DFT results

## Lu6Ni2Sn (Immm, No. 71)
r2SCAN results
unit cell volume: 839.5 Å³
number of atoms in the cell: 36

## HfZrSnO6 (P3m1, No. 156)
PBEsol results
unit cell volume (9 atoms): 97.26 Å³

## TiPd2Au4 (C2/m, No. 12)
PBEsol results
conventional cell volume: 222.9 Å³
number of formula units Z: 2
volume per atom: 15.92 Å³

## Ti2Co (I4/mcm, No. 140)
r2SCAN results
unit cell volume (12 atoms): 176.6 Å³

## SrAg2Pb2 (P4/nmm)
PBEsol results
unit cell volume (Z = 2): 267.9 Å³
volume per atom: 26.79 Å³

## Sc4C2SbAs (P-6m2, No. 187)
MS-PBEl results
cell volume (8 atoms): 139.4 Å³
volume per atom: 17.43 Å³

## SrGa4O7 (C2/c, No. 15)
r²SCANh results
unit-cell volume: 678.7 Å³
number of formula units Z: 4
volume per atom: 14.14 Å³

## LiMgSc2Pt2 (P-1, No. 2)
PET-MAD-S 1.6 (machine-learned potential) results
cell volume V (6 atoms): 106.5 Å³
volume per atom: 17.74 Å³

## high-temperature GeS2
PBE results
remark: it relaxed far from the starting structure
unit cell volume (Z = 16): 1539 Å³

## LaLu3S4TeSe (P1)
HSE06 results
cell volume V: 291.1 Å³
number of formula units Z: 1
volume per atom: 29.11 Å³

## Ti2HfC2N (I4mm, No. 107)
LDA results
unit cell volume (12 atoms): 124.3 Å³

## Cu2ZnSiSe2S2 (C2, No. 5)
HSE06 results
unit cell volume (16 atoms): 317.0 Å³
volume per atom: 19.81 Å³

## chalcopyrite LiInSe2 (I-42d, No. 122)
MACE-MPA-0 (machine-learned potential) results
unit cell volume (Z = 4): 430.9 Å³
volume per atom: 26.93 Å³

## CuNiAl3 (P3m1, No. 156)
PBE results
unit-cell volume: 71.94 Å³
number of formula units Z: 1

## MgSn2ZnSe4 (P-42m)
PET-OMat-S (machine-learned potential) results
volume of the conventional unit cell (8 atoms): 253.2 Å³
volume per atom: 31.65 Å³

## monoclinic SrCrO4
r²SCAN+rVV10 results
conventional cell volume: 337.0 Å³
number of formula units Z: 4
volume per atom: 14.04 Å³

## CsAcSSe (R3m, No. 160)
MACE-MPA-0 (machine-learned potential) results
conventional cell volume (hexagonal axes, Z = 3): 451.4 Å³

## tetragonal TlInSe2 (I4/mcm)
PBE0 results
unit cell volume (Z = 4): 464.3 Å³
volume per atom: 29.02 Å³

## CuGaSn2O6 (R3, No. 146)
PBEsol results
unit-cell volume (hexagonal axes, 30 atoms): 341.1 Å³

## La2InSi (Fm-3m, No. 225)
LDA results
unit cell volume: 426.2 Å³
number of atoms in the cell: 16
volume per atom: 26.64 Å³

## half-Heusler LuPtBi (F-43m)
SevenNet-0 (machine-learned potential) results
unit cell volume (12 atoms): 297.1 Å³

## RuCoGa2 (Fm-3m, No. 225)
SevenNet-l3i5 (machine-learned potential) results
cell volume V: 208.7 Å³
number of atoms in the cell: 16
volume per atom: 13.04 Å³

## Si3Ge2C (Imm2)
PBEsol results
conventional cell volume: 201.7 Å³
number of atoms in the cell: 12

## LaNiIn2 (Cmmm, No. 65)
PBEsol results
unit-cell volume: 368.0 Å³
number of atoms in the cell: 16

## Ti3Mn6ZnAl2 (Immm, No. 71)
PBE results
unit cell volume (24 atoms): 318.2 Å³

## Eu2Lu4Zn3Al3 (I4/mmm, No. 139)
PBE results
volume of the conventional unit cell (Z = 2): 557.5 Å³

## SrPdCd2 (Cmcm)
r2SCAN results
conventional cell volume (Z = 4): 384.8 Å³

## SrPbNb2O6 (Fm-3m, No. 225)
r2SCAN results
cell volume V (40 atoms): 530.6 Å³

## Nb3V3SnGe (Pmm2, No. 25)
PET-OMat-S (machine-learned potential) results
unit cell volume: 131.9 Å³
number of formula units Z: 1

## BaLa5Te8 (I-4)
HSE06 results
unit cell volume: 928.6 Å³
number of atoms in the cell: 28

## GeAlGaO4 (Cc)
PBEsol results
unit cell volume: 396.1 Å³
number of formula units Z: 4

## Cd2Zn2S3Se (P3m1, No. 156)
PBE results
unit cell volume: 191.7 Å³
number of formula units Z: 1